DFT results

Formula	Symmetry	Method	Result
Ga3NbTi4	I4/mcm, no. 140	r2SCAN	worst-axis resistivity scaling figure of merit ρ_0 × λ 31.5 ×10⁻¹⁶ Ω m²; spin polarization of the current 39 %
ZrH2P2O6	P-3m1, no. 164	r2SCAN+rVV10	elastic modulus c11 189 GPa; elastic modulus c12 60.1 GPa; elastic modulus c13 19.5 GPa; elastic modulus c33 23.6 GPa; elastic modulus c44 13.2 GPa; elastic modulus c14 10.4 GPa
Ni3K2Te4	Fmmm, no. 69	r2SCAN+rVV10	calculated smallest direct gap 0.39 eV; calculated E_g^SOC 0.16 eV
Hf2ZrVN4	Pmmm	PBEsol+DMFT	long-time d-shell moment in the paramagnet (maximum over sites) 2.183 μB; largest instantaneous d-shell moment m_inst 2.552 μB